First-principles data

We ran r2SCAN on BaMgAu₂Zn₂ (01-12) in P-3m1, No. 164 (terminated by Au over BaMgZn₂) and found that its average surface stress (f_xx + f_yy)/2 (positive in tension) is 0.3 N/m.

When Tl on Bi's site in TlBiTe2 in R-3m is calculated with r2SCAN+rVV10 with HSE06 band edges (remark: further charges may be stable), the N_unpaired (q = 0) is 0.00, the N_unpaired (q = -1) is 1 and the N_unpaired (q = -2) is 0.00.

When CsZrBS₄ in P2₁/m, No. 11 is calculated with r2SCAN, the magnitude of the Zr quadrupole coupling constant is 39.2 MHz, the highest ν_NQR(Zr) is 11.0 MHz, the electric field gradient (EFG) V_zz at boron nuclei is -0.38 ×10²¹ V/m², the EFG asymmetry parameter η at the B site is 0.18, the magnitude of the B quadrupole coupling constant is 0.373 MHz and the highest ν_NQR(B) is 0.188 MHz.

When Ca3Pt7Zn2 in R-3m is calculated with r2SCAN, the E_form is -0.91 eV/atom.